At the r2SCAN + SOC level, the Fe-Rh-Zn compound Fe3Rh4Zn (space group Pmmm, orthorhombic) shows a spin magnetisation of 1.50 T.

According to r2SCAN + SOC, CuSeO4·H2O (space group P-1, triclinic) has a spin magnetisation of 0.12 T.